Crystal  Symmetry  Theory  Result
Nb4Rh4Sn3Sb  P-43m  PET-OMat-S (machine-learned potential)  lowest optical phonon at the zone centre (negative if imaginary) 94.69 cm⁻¹
InMoO4F  C2/m  DFT (r2SCAN)  longest distance from F to its first shell of neighbours 2.123 Å
RuGa3  P4_2/mnm  DFT (r2SCAN)  electron mass (in the ab plane) 1.0 m_e; electron mass (along c) 0.63 m_e
film of strontium bismuth tantalate (100) on antimony trisulfide (100)  -  r2SCAN+rVV10  work of separation 0.42 J/m²; shortest distance across 2.14 Å; interface dipole -0.12 eV